First-principles data

| compound | space group | system | method | result |
|---|---|---|---|---|
| barium metatitanate | #11 | - | r²SCAN | ⟨d⟩ from the Ba site to its 5 NNs 2.659 angstrom |
| Pd₅In₃ | #55 | (100) slab, outermost layer Pd, subsurface In | r²SCAN | mean of the two principal surface stresses (tension positive) 0.9 N/m |
| Y₂ScCSb | #123 | - | r²SCAN | plasma energy ħω_p 4.21 eV; root-mean-square Fermi velocity 4.73 ×10⁵ m/s; bulk resistivity × electron mean free path 13.7 ×10⁻¹⁶ Ω m²; lowest Drude plasma frequency 4.21 eV; ħω_p (max) 4.22 eV; ρλ product along the best axis 13.5 ×10⁻¹⁶ Ω m² |
| Pd(111) on CdF2(110) (fluorite structure) | - | - | r2SCAN+rVV10 | separation between the metal and substrate slabs 2.37 angstrom |